We ran r²SCAN+rVV10 on Ba1 In1 Sb1 (Cm) and found that its energy spacing of the two uppermost valence bands is 0.12 eV.
When Cl4 F2 Ti1 Tl2 (C2/m) is calculated with r²SCAN+rVV10, the energy spacing of the two uppermost valence bands is 0.16 eV.
When H2 Li2 Te1 (Immm) is calculated with r2SCAN, the energy spacing of the two uppermost valence bands is 0.07 eV.
We ran r2SCAN on K3 O9 Pa1 Ta2 (P-3m1) and found that its energy spacing of the two uppermost valence bands is 0.00 eV.
When Ag3 Cs3 Sb2 (R-3m) is calculated with r²SCAN+rVV10, the energy spacing of the two uppermost valence bands is 0.13 eV.
When Ba1 O6 Os1 Rb2 (R-3) is calculated with r2SCAN, the energy spacing of the two uppermost valence bands is 0.00 eV.
We ran r²SCAN+rVV10 on C16H14BrNO2 (P21) and found that its energy spacing of the two uppermost valence bands is 0.00 eV.
When I-copper tungsten sulfide is calculated with r²SCAN+rVV10, the energy spacing of the two uppermost valence bands is 0.01 eV.